CsCuCo2Cl8 (space group R-3)
functional: r2SCAN+U+rVV10
electron DOS effective mass: 6.6 m₀
NC (300 K): 4.2e+20 per cm³
gap to the next-higher conduction band in the same spin channel: 0.04 eV
spin splitting between the conduction band edges: 2.93 eV
hole effective mass mp*: 3.9 m₀
hole density-of-states effective mass: 4.6 m₀

wurtzite beryllium selenide, under +4.5% shear between [1-100] and [11-20]
functional: GW (G₀W₀@r2SCAN)
theoretical lowest direct bandgap: 5.250 eV
expt.: unstrained BeSe (zincblende, F-43m): smallest direct gap = 5.5 eV (direct gap at zone centre)

CrPt6In (space group P4/mmm)
functional: r²SCAN
logarithmic derivative of the magnetic moment with respect to volume: 0.96
K: 227 GPa

Cu2MgSiTe3S (space group Cm), F on the S site, at the chemical potential limit most favorable to the defect
functional: r2SCAN+rVV10 with HSE06 band edges
E_form (EF at midgap): 2.13 eV

Ca2Au2Ga3 (space group C2/m)
functional: r²SCAN
σ_abs/V for a small spherical nanoparticle in water at λ = 400–700 nm: 18 μm²/μm³
σ_abs/V for a small spherical nanoparticle in water at λ = 700–1350 nm: 4.7 μm²/μm³

CoPtZn2 (space group Fm-3m)
functional: r²SCAN
σ_abs/V for a small spherical nanoparticle in water at λ = 400–700 nm: 20 μm²/μm³
σ_abs/V for a small spherical nanoparticle in water at λ = 700–1350 nm: 3.6 μm²/μm³

NpSbS (space group P4/nmm)
functional: PBEsol+SOC
density of states within about 0.2 eV of the Fermi energy: 1.875 states/eV per atom
maximum atom-resolved spin moment: 3.317 Bohr magnetons
max. abs. orbital moment on a single atom: 3.118 Bohr magnetons

KInGe2O6 (space group C2/c)
functional: r²SCAN
main component Vzz of the EFG tensor at K: 2.00 ×10²¹ V/m²
asymmetry parameter η of the K EFG tensor: 0.36
abs(CQ) for K: 2.91 MHz
highest-frequency K NQR line: 1.49 MHz
main component Vzz of the EFG tensor at In: 3.36 ×10²¹ V/m²
asymmetry parameter η of the In EFG tensor: 0.92

MgNi2O4 (space group Cmcm)
functional: r2SCAN+U
E_form: -1.51 eV per atom

Ge2SSeTe2 (space group P3m1)
functional: r2SCAN+D3(BJ)
lowest optical phonon frequency at Γ (imaginary shown as negative): 14.05 cm⁻¹

ZrPd6Al5 (space group Cmmm)
functional: r²SCAN
cell volume per atom: 15.0 Å³/atom

NbRuCo2 (space group P4/mmm)
functional: HSE06
remark: without LO-TO splitting
highest-frequency Γ mode without LO–TO splitting: 254 cm⁻¹